| Crystal | Symmetry | Theory | Result |
|---|---|---|---|
| Rb₂AgAu₃I₈ | C2/c | r2SCAN+rVV10 | effective hole mass 17° away from the [101] direction 0.46 m₀; effective hole mass parallel to b 4.2 m₀; effective hole mass 9° away from the [101̄] direction 4.6 m₀ |
| C8H16N2O3 | P-1 | r2SCAN+rVV10 | effective hole mass 2° away from the [11̄1̄] direction 4.1 m₀; effective hole mass 16° away from the [111̄] direction 25 m₀ |
| C₅H₃BrO₂ | P2₁/c | r2SCAN+rVV10 | effective hole mass parallel to b 4.3 m₀; effective mass of holes at 15° to the c-axis 4.7 m₀; hole effective mass at 15° from the normal to the bc plane 20 m₀ |
| BiNiB3O7 | Aem2 | r2SCAN+U | hole effective mass along c 5.6 m₀; m_h* (∥ a) 6.4 m₀; effective hole mass parallel to b 14 m₀ |
| Gd₆PoO₁₂ | R3̄ | r²SCAN | in-plane (ab) hole effective mass 4.2 m₀; hole effective mass along c 12 m₀ |
| Na₃PbIn₃O₈ | R3̄m | r²SCAN | in-plane (ab) hole effective mass 2.9 m₀; hole effective mass along c 7.9 m₀ |
| CuGaI₃Br | P1 | r2SCAN+rVV10 | effective hole mass 13° away from the [111̄] direction 1.3 m₀; effective hole mass 20° away from the [111] direction 2.6 m₀; effective hole mass 22° away from the [11̄0] direction 4.5 m₀ |
| Cs₂RbI₃ | P3̄m1 | r2SCAN+rVV10 | in-plane (ab) hole effective mass 2.7 m₀; hole effective mass along c 3.2 m₀ |
| HfMoO₄ | I4₁/amd | r2SCAN+U | in-plane (ab) hole effective mass 2.4 m₀; hole effective mass along c 1.5 m₀ |
| Al₂TiI₂Br₆ | C2/m | r2SCAN+U+rVV10 | effective hole mass 27° away from the [101̄] direction 26 m₀ |
| Ag₂MgScF₇ | Imm2 | r²SCAN | hole effective mass along c 13 m₀; m_h* (∥ a) 19 m₀; effective hole mass parallel to b 39 m₀ |
| CaV₂TeO₈ | C2/m | r²SCAN | effective hole mass parallel to b 2.6 m₀; effective hole mass along a direction 4° from the a axis 4.5 m₀; hole effective mass at 4° from the normal to the ab plane 7.1 m₀ |
| C13H13F3O3S | Cc | r2SCAN+rVV10 | effective hole mass along a direction 2° from the a axis 25 m₀; effective hole mass parallel to b 29 m₀ |
| SrGeF6 | R-3m | r²SCAN | in-plane (ab) hole effective mass 2.2 m₀; hole effective mass along c 9.6 m₀ |
| CsMg(NH)(NH₂) | Pnma | r²SCAN | effective hole mass parallel to b 0.70 m₀ |
| Rb₃NdDy₂S₆ | C2/m | r2SCAN+rVV10 | effective hole mass parallel to b 0.64 m₀; m_h* (∥ a) 0.64 m₀; out-of-plane hole effective mass (⊥ ab) 4.2 m₀ |
| C9H9N3O5 | P21 | r2SCAN+rVV10 | effective hole mass along a direction 2° from the a axis 2.7 m₀; effective hole mass parallel to b 5.3 m₀; hole effective mass at 2° from the normal to the ab plane 46 m₀ |
| C8H10F3N3O3 | P-1 | r2SCAN+rVV10 | effective mass of holes at 12° to the c-axis 1.4 m₀; hole effective mass at 16° from the normal to the bc plane 3.5 m₀ |
| NaCuC₂ | P4/mmm | r²SCAN | in-plane (ab) hole effective mass 1.6 m₀; hole effective mass along c 1.4 m₀ |
| AuF (gold monofluoride) | I4₁/amd | r²SCAN | in-plane (ab) hole effective mass 1.9 m₀; hole effective mass along c 1.5 m₀ |
| ordered MgTe₀.₅Se₀.₅ | R3̄m | r²SCAN | in-plane (ab) hole effective mass 0.44 m₀; hole effective mass along c 6.3 m₀ |
| C₁₂H₉CdCl₂N₃ | P1̄ | r2SCAN+rVV10 | effective hole mass along a direction 15° from the a axis 2.5 m₀; effective hole mass 6° away from the [111] direction 11 m₀ |
| Ba₂CuO₂I₂ | I4/mmm | r2SCAN+rVV10 | in-plane (ab) hole effective mass 0.88 m₀; hole effective mass along c 1.9 m₀ |
| Mn₃Cr₃Te₂O₁₆ | P1 | r2SCAN+U | m_h* along [110] 0.91 m₀; m_h* along [11̄0] 2.0 m₀ |